At the r2SCAN with HSE06 band edges level, O vacancy in LiZn(CO3)(OH) (Pmn21) (site 2a at 0 0.53 0.94, in the growth that favours it most) (remark: further charges may be stable) shows a formation energy with Fermi level in mid gap of 1.96 eV. At the rVV10 level, monoclinic ScSb₃Se₄Te₂ (Cm) shows a lowest optical phonon at the zone centre (negative if imaginary) of 42.62 cm⁻¹. According to evGW0@r2SCAN, rhombohedral PbZrN₂ (R-3m) has a computed smallest direct gap of 1.516 eV. At the PET-OMat-S (machine-learned potential) level, LiNaAlGaS4 (I-4) shows an energy of formation of -1.11 eV per atom.